First-principles data

formula  space group  method  remark  result
tetragonal EuZn2Ge2  #139  r2SCAN meta-GGA  -  conventional cell volume 195.3 Å³; number of atoms in the cell 10
hexagonal Ti4InGeN2  #187  r2SCAN meta-GGA  -  conventional cell volume 108.2 Å³; number of atoms in the cell 8; volume per atom 13.52 Å³
trigonal TaSiAs  #151  PET-OMat-S (machine-learned potential)  -  conventional cell volume (Z = 3) 142.5 Å³
orthorhombic MoNbS4  #38  r2SCAN+D3(BJ)  -  conventional cell volume 224.0 Å³; number of atoms in the cell 12
Fe3HgC  Pm-3m  LAK  doubtful  conventional cell volume (5 atoms) 65.35 Å³
tetragonal BaSr14Ca  #123  r2SCAN meta-GGA  -  conventional cell volume 887.5 Å³; number of formula units Z 1; volume per atom 55.47 Å³
hexagonal MoReS4  #187  DFT-LDA  -  conventional cell volume (Z = 1) 98.82 Å³; volume per atom 16.47 Å³
hexagonal lithium monoboride  #194  r2SCAN meta-GGA  -  conventional cell volume (4 atoms) 43.11 Å³; volume per atom 10.78 Å³